Task: estimate the r2SCAN+rVV10 result for monoclinic nickel rhodium telluride (NiRhTe4) [C2/m, no. 12].
Answer: bulk modulus 55 GPa

Q: What does r2SCAN give for rhombohedral barium ruthenium oxide (BaRuO5) [R-3c, no. 167]?
A: The nearest neighbours (Ru–O) is 1.76 Å and the nearest neighbours (Ba–O) is 2.69 Å.

Q: What does r2SCAN give for tetragonal NiCu2Al intermetallic [P4/mmm, no. 123]?
A: The resistivity times mean free path, ρλ (in the basal plane) is 7.502 10⁻¹⁶ Ω m² and the resistivity times mean free path, ρλ (along c) is 8.292 10⁻¹⁶ Ω m².

Task: estimate the r2SCAN result for trigonal copper ruthenium oxide (CuRu2O6) [P321, no. 150] (remark: the magnetic order is undecided).
Answer: magnetic moment 0.12 μB/atom

Q: What does r2SCAN give for TiRuRhAl [F-43m]?
A: The bulk modulus is 227 GPa.

Task: estimate the GFN1-xTB (tight binding) result for Sn3Ge4C [P3m1] (at 1.5 GPa).
Answer: volume 22.9 Å³/atom

Task: estimate the r2SCAN result for orthorhombic LaMgSn intermetallic [Pnma, no. 62].
Answer: magnetisation 0.10 T and spin polarisation at Fermi level -29 %

Q: What does r2SCAN+rVV10 give for the AlN (10−10)–Co (0001) interface (remark: this method failed its lab check)?
A: The work of separation is 2.34 J/m², the work of adhesion (at most twice the metal's surface energy) is 2.34 J/m² and the contact angle is 95 degrees.

Task: estimate the r2SCAN+rVV10 result for monolayer WSe2 on Pb(111).
Answer: unrelaxed work of separation 0.398 J/m², spacing 3.416 Å and work function of the contact 3.738 eV

Task: estimate the HSE06 + spin-orbit coupling result for holes in tetragonal Ag6SiO4(SO4) [I41/amd, no. 141].
Answer: Seebeck coefficient at 600 K (doping 1e+18 per cm³) 606 μV/K, Seebeck coefficient at 600 K (doping 1e+19 per cm³) 409 μV/K, Seebeck coefficient at 600 K (doping 1e+20 per cm³) 218 μV/K and Seebeck coefficient at 600 K (doping 1e+21 per cm³) 52 μV/K

Q: What does r2SCAN give for tetragonal lanthanum copper oxide (LaCuO) [P4/nmm, no. 129] (remark: doubtful)?
A: The lowest optical phonon at the zone centre (negative if imaginary) is -60.82 cm⁻¹.

Q: What does r2SCAN give for hexagonal La3RhCu2In3 intermetallic [P-62m, no. 189]?
A: The bulk modulus is 69 GPa.